First-principles data

Within PET-MAD-S 1.6 (machine-learned potential), thallium lead iodide (space group Cmcm, orthorhombic) is found to have a cell volume (20 atoms) of 844.3 Å³. Within r²SCAN, Cs₂NaCdF₆ (space group Fm3̄m, cubic) is found to have a cell volume of 708.8 Å³ and a number of formula units Z of 4. Zr₅TiN₆ (space group C2/m, monoclinic) was studied in r²SCAN, where its cell volume (24 atoms) equals 280.1 Å³ and its volume per atom equals 11.67 Å³. MgZnGa₂Al₂Te₂Se₆ (space group C2, monoclinic) was studied in r2SCAN+rVV10, where its cell volume (28 atoms) equals 729.4 Å³. Within PET-OMat-S (machine-learned potential), AgPdAu₂In (space group P3m1, trigonal) is found to have a cell volume (5 atoms) of 100.5 Å³ and a volume per atom of 20.10 Å³. Within MACE-MPA-0 (machine-learned potential), Gd₄BiSbS₄ (space group P4/mmm, tetragonal) is found to have a cell volume of 277.2 Å³, a number of atoms in the cell of 10 and a volume per atom of 27.72 Å³. Ba₈Pt₄Ag (space group Cm, monoclinic) was studied in r²SCAN, where its cell volume equals 1153 Å³ and its number of atoms in the cell equals 26. vacancy-ordered double perovskite Rb₂HfBr₆ (space group Fm3̄m, cubic) was studied in r2SCAN+rVV10, where its cell volume equals 1182 Å³ and its number of formula units Z equals 4. RhZn₁₅Sn₁₆Sb₃₂ (space group P4̄, tetragonal) was studied in HSEsol, where its cell volume (Z = 1) equals 1966 Å³. BaSnNb2O6 (space group P4/mmm) was studied in SevenNet-0 (machine-learned potential), where its cell volume equals 140.5 Å³ and its number of formula units Z equals 1. SrBiF₅ (space group C2/c, monoclinic) was studied in SevenNet-l3i5 (machine-learned potential), where its cell volume (28 atoms) equals 421.6 Å³ and its volume per atom equals 15.06 Å³. Within HISS, NbMo₆Cr (space group Cmmm, orthorhombic) is found to have a cell volume of 242.0 Å³, a number of atoms in the cell of 16 and a volume per atom of 15.13 Å³. Within r²SCAN, WMoSi (space group Pmmn, orthorhombic) is found to have a cell volume (6 atoms) of 89.13 Å³. Within MACE-MPA-0 (machine-learned potential), NaMoIn₂F₆ (space group Fm3̄m, cubic) is found to have a cell volume of 723.1 Å³ and a number of formula units Z of 4. Within vdW-DF-cx, CdSiP2 (space group I-42d) is found to have a cell volume of 337.0 Å³, a number of formula units Z of 4 and a volume per atom of 21.06 Å³. Within r²SCAN, Ba₂RuF₈ (space group C2/m, monoclinic) is found to have a cell volume (Z = 2) of 396.0 Å³.